Computed values

According to r2SCAN shifted to the HSE06 gap, Na3Li5Br8 (R-3m) has a n(0) of 1.76, a clamped-ion dielectric permittivity ε(∞) of 3.10, an optical constant n at 589 nm of 1.79, a static electronic birefringence of 0.001, a refractive-index anisotropy at 589 nm of 0.001 and a constringence of 37.
According to r2SCAN shifted to the HSE06 gap, Sr2NiNpS5 (Cmc21) has a n(0) of 2.43, a clamped-ion dielectric permittivity ε(∞) of 5.91, an optical constant n at 589 nm of 2.69, a static electronic birefringence of 0.213, a refractive-index anisotropy at 589 nm of 0.329 and a photon energy at which the direct absorption coefficient reaches 1 μm⁻¹ of 1.98 eV.
According to r2SCAN+rVV10 shifted to the HSE06 gap, C22H12Cl2 (P21/c) has a n(0) of 2.27, a clamped-ion dielectric permittivity ε(∞) of 5.17, an optical constant n at 589 nm of 2.24, a static electronic birefringence of 0.229, a refractive-index anisotropy at 589 nm of 1.162 and a photon energy at which the direct absorption coefficient reaches 1 μm⁻¹ of 1.06 eV.
At the r2SCAN shifted to the HSE06 gap level, RbCuPdSe5 (P21/m) shows a n(0) of 2.93, a clamped-ion dielectric permittivity ε(∞) of 8.59, an optical constant n at 589 nm of 4.02, a static electronic birefringence of 0.176, a refractive-index anisotropy at 589 nm of 1.009 and a photon energy at which the direct absorption coefficient reaches 1 μm⁻¹ of 1.85 eV.
According to r2SCAN shifted to the HSE06 gap, Ag5Pd2F12 (P-1) has a n(0) of 2.19, a clamped-ion dielectric permittivity ε(∞) of 4.82, an optical constant n at 589 nm of 3.04, a static electronic birefringence of 0.302, a refractive-index anisotropy at 589 nm of 1.371 and a photon energy at which the direct absorption coefficient reaches 1 μm⁻¹ of 1.85 eV.
At the r2SCAN shifted to the HSE06 gap+SOC level, Cs2NaLuBi2 (Ibam) shows a n(0) of 2.67, a clamped-ion dielectric permittivity ε(∞) of 7.12, an optical constant n at 589 nm of 3.60, a static electronic birefringence of 0.175, a refractive-index anisotropy at 589 nm of 0.486 and a photon energy at which the direct absorption coefficient reaches 1 μm⁻¹ of 1.68 eV.
At the r2SCAN+U shifted to the HSE06 gap level, Li5Ni4AlO10 (P1) shows a n(0) of 2.29, a clamped-ion dielectric permittivity ε(∞) of 5.23, an optical constant n at 589 nm of 2.53, a static electronic birefringence of 0.377, a refractive-index anisotropy at 589 nm of 0.494 and a photon energy at which the direct absorption coefficient reaches 1 μm⁻¹ of 2.48 eV.
At the r2SCAN shifted to the HSE06 gap level, CsPu(SO4)2 (P-1) shows a n(0) of 1.58, a clamped-ion dielectric permittivity ε(∞) of 2.49, an optical constant n at 589 nm of 1.59, a static electronic birefringence of 0.015, a refractive-index anisotropy at 589 nm of 0.016 and a constringence of 72.